First-principles data

When YTlOSe in Pmm2, no. 25 is calculated with DFT (PBE), the volume of the unit cell is 118.2 Å³, the number of atoms in the cell is 4 and the volume per atom is 29.54 Å³.
We ran AM05 on the V-Fe-Ni compound V6FeNi in Pm-3, no. 200 and found that its volume of the unit cell (Z = 1) is 97.24 Å³.
We ran DFT-LDA on Pb2Ge2Se3Te3 in Cm, no. 8 and found that its volume of the unit cell is 526.2 Å³ and its number of formula units Z is 2.
When rhombohedral molybdenum(IV) sulfide is calculated with PET-MAD-S 1.6+D3(BJ) (machine-learned potential), the volume of the unit cell (hexagonal axes) is 160.4 Å³, the number of formula units Z is 3 and the volume per atom is 17.82 Å³.
When metallic lead in Fm-3m, no. 225 is calculated with DFT-LDA, the volume of the unit cell is 115.9 Å³, the number of atoms in the cell is 4 and the volume per atom is 28.99 Å³.
We ran EAM (force field) on the Co-Ag compound CoAg in P-3m1, no. 164 and found that its volume of the unit cell (4 atoms) is 57.06 Å³ and its volume per atom is 14.26 Å³.
We ran r2SCAN meta-GGA on the scandium hafnium titanium nitride Sc3Hf2TiN6 in C2/m, no. 12 and found that its volume of the unit cell (Z = 2) is 267.1 Å³.
We ran r2SCAN meta-GGA on the indium aluminum nitride In3AlN4 in R3m, no. 160 and found that its volume of the unit cell (hexagonal axes) is 342.5 Å³ and its number of formula units Z is 3.
When the magnesium platinum silicide Mg2PtSi in P6_3/mmc, no. 194 is calculated with r2SCAN meta-GGA, the volume of the unit cell is 134.8 Å³, the number of atoms in the cell is 8 and the volume per atom is 16.85 Å³.
When Ni3Cu5 in Cmmm is calculated with PET-OMat-S (machine-learned potential), the volume of the unit cell is 181.3 Å³ and the number of formula units Z is 2.
We ran r2SCAN+U+rVV10 on LiZrVO4 in Imma and found that its volume of the unit cell is 324.2 Å³ and its number of atoms in the cell is 28.
When the samarium platinum boride SmPt2B in P6_222, no. 180 is calculated with DFT (PBE), the volume of the unit cell is 204.1 Å³ and the number of atoms in the cell is 12.
We ran LAK on PbSb2O6-type calcium metaantimonate and found that its volume of the unit cell is 121.3 Å³ and its number of atoms in the cell is 9.
When GeSbH4Cl3 in P1, no. 1 is calculated with r2SCAN+D4, the volume of the unit cell is 171.5 Å³, the number of atoms in the cell is 9 and the volume per atom is 19.05 Å³.
When the strontium nickel palladium germanide SrNiPdGe in P-6m2, no. 187 is calculated with SevenNet-0 (machine-learned potential), the volume of the unit cell is 166.7 Å³, the number of formula units Z is 2 and the volume per atom is 20.83 Å³.
When the aluminum bismuth sulfide AlBiS in C2/m, no. 12 is calculated with rev-vdW-DF2, the volume of the unit cell (Z = 4) is 324.8 Å³.
We ran DFT (PBEsol) on InAl2P2As in Imm2, no. 44 and found that its volume of the unit cell (12 atoms) is 272.8 Å³ and its volume per atom is 22.73 Å³.
We ran r2SCAN meta-GGA on the lanthanum indium silicide La5In2Si in Pbam, no. 55 and found that its volume of the unit cell (16 atoms) is 504.5 Å³ and its volume per atom is 31.53 Å³.
We ran r2SCAN meta-GGA on ZrMoP in P-62m and found that its volume of the unit cell (Z = 3) is 143.6 Å³.
When lanthanum pentaphosphide in P2_1/m, no. 11 is calculated with DFT (PBE) (remark: doubtful: this method may have relaxed the cell to another structure than the given one), the volume of the unit cell is 252.3 Å³ and the number of atoms in the cell is 12.
When the Mn-Co-Pt-Ni compound MnCoPtNi in Pmmm, no. 47 is calculated with optB86b-vdW, the volume of the unit cell is 48.47 Å³, the number of formula units Z is 1 and the volume per atom is 12.12 Å³.
We ran DFT (PBEsol) on Cs2PdBr4 in P4/mmm and found that its volume of the unit cell is 285.7 Å³ and its number of atoms in the cell is 7.
When SnNi3S4 in P-43m is calculated with PET-OMat-S (machine-learned potential), the volume of the unit cell (Z = 1) is 140.4 Å³.
We ran DFT-LDA on the thallium yttrium sulfide TlYS2 in R-3m, no. 166 and found that its volume of the unit cell (hexagonal axes) is 290.1 Å³ and its number of formula units Z is 3.